Formula, Space group, System, Functional, Remark, Result
Bi14O20(SO4), No. 8, chromium atom occupying a bismuth lattice site, "the study of a defect (r²SCAN, against HSE06's band edges)", -, "defect formation energy E_f (EF at midgap, most favorable chemical potentials) 1.04 eV"
CsNi2F6, Fd-3m, -, r²SCAN+U, -, bulk modulus K 69 GPa
ScAgPdIn, No. 216, -, DFT-PBEsol, -, lowest zone-center optical phonon frequency (negative if imaginary) 87.59 cm-1
ScNiIrIn, F-43m, -, DFT (r2SCAN), "metallic, and in good metals electrons carry most of the heat", bulk modulus divided by modulus of rigidity 5.78; longitudinal sound velocity 4.30 km/s; sound velocity vT (shear mode) 1.61 km/s; average elastic wave velocity vm 1.83 km/s; T_Debye 216 K; amorphous limit of the lattice thermal conductivity 0.66 W/(m K)
Sr3MgO4, No. 221, -, hybrid DFT (HSE06), -, computed bandgap 3.47 eV
Ca2YNi4Ga2, C2/m, -, DFT (r2SCAN), -, absorptive part of the interband relative permittivity at 3 eV 8.1; absorptive part of the interband relative permittivity at 5 eV 5.2
BaSrAsCl, No. 160, -, r²SCAN+rVV10, -, density of states effective mass for electrons 1.1 m₀; NC (300 K) 3e+19 per cm³; energy offset of the second conduction band from the first 2.06 eV; hole effective mass 3.1 m₀; mh* (DOS) 7.0 m₀; effective density of states in the valence band at 300 K 4.7e+20 per cm³
PtSi, P63/mmc, -, DFT (r2SCAN), -, Re εr at 633 nm wavelength -4.5; ε2 at 633 nm 15
BaScGe, No. 129, -, r²SCAN+rVV10, -, minimum Sc–Ge interatomic distance 2.79 Å; minimum Ba–Ge interatomic distance 3.45 Å
Nb12Al3Sn, No. 47, -, DFT (r2SCAN), -, Nb 4d PDOS at EF (states/eV/Nb atom) 1.45; Al 3p PDOS at EF (states/eV/Al atom) 0.44; Sn 5s PDOS at EF (states/eV/Sn atom) 0.031; Sn 5p PDOS at EF (states/eV/Sn atom) 0.40
Sr3Ge7Si5O27, No. 1, chromium atom occupying a germanium lattice site, "derived from HSE06, and from the study of a defect (r²SCAN, against HSE06's band edges)", -, distance of the Cr acceptor transition level from the nearest band edge 2.09 eV
MnVSbO6, No. 60, T/K = 300, r²SCAN+U, -, v_median of heat carriers along the axis of smallest κ 3.1 km/s; median relaxation time τ of the heat carriers in the most thermally resistive direction 24 ps
HfMo2NbN4, No. 25, -, HSE12+SOC, -, computed bandgap 0.00 eV
CoRuSb6, No. 12, -, DFT (r2SCAN), -, average Bader volume of Co 13.9 Å^3; average Bader volume of Ru 19.7 Å^3; average Bader volume of Sb 26.6 Å^3
V2CrIrN, No. 123, -, DFT (r2SCAN), -, bare plasma frequency ωpl 2.81 eV; rms Fermi velocity ⟨v_F²⟩^(1/2) 2.43 ×10⁵ m/s; ρλ 17.2 ×10⁻¹⁶ Ω m²; lowest Drude plasma frequency 2.54 eV; largest principal value of ωp 3.30 eV; ρλ product along the best axis 13.2 ×10⁻¹⁶ Ω m²
Y3Ir2, R-3c, -, DFT (r2SCAN), -, absorptive part of the interband relative permittivity at 0.5 eV 62; absorptive part of the interband relative permittivity at 0.75 eV 29; absorptive part of the interband relative permittivity at 1 eV 21; absorptive part of the interband relative permittivity at 1.25 eV 19; absorptive part of the interband relative permittivity at 1.5 eV 19; absorptive part of the interband relative permittivity at 2 eV 17
In2PbBr6, No. 146, -, rVV10, without LO-TO splitting, highest-frequency Γ mode without LO–TO splitting 210 cm-1
CaBi3Se6, No. 11, -, r²SCAN+rVV10, -, worst-axis ρ0λ 277 ×10⁻¹⁶ Ω m²
Co2S3, No. 148, -, DFT (r2SCAN), -, mean atomic volume 14.8 Å3/atom
Ti2PtGa, No. 123, -, DFT (r2SCAN), -, Ga NQCC (absolute value) 1.43 MHz; highest-frequency Ga NQR line 0.714 MHz
AgBC4N4, No. 215, "ε_[001] = +1.6%, uniaxial", DD-r²SCANH, "doubtful: the step to a band edge, which was taken from another method's bands, may not hold here", computed bandgap 8.55 eV
Sr3BiSe4, No. 139, -, r²SCAN+rVV10, -, Sr 4d PDOS at EF (states/eV/Sr atom) 0.005; Bi 6s PDOS at EF (states/eV/Bi atom) 0.010; Bi 6p PDOS at EF (states/eV/Bi atom) 0.62; Se 4p PDOS at EF (states/eV/Se atom) 0.045
Rb2NaFeO3, No. 67, -, r²SCAN+U, -, valence-band separation Ev1 − Ev2 within the VBM spin channel 0.00 eV
ZnTa2O6, No. 44, T/K = 300, DFT (r2SCAN), -, κph 4.7 W/(m K); κ_lat without phonon-isotope scattering 4.7 W/(m K); polycrystalline lattice thermal conductivity (100 nm grain size) 3.7 W/(m K); lattice thermal diffusivity 1.8 mm²/s; volumetric heat capacity at constant volume 2.64 MJ/(m³ K); mode-heat-capacity-weighted average anharmonic linewidth as a percentage of frequency 4.3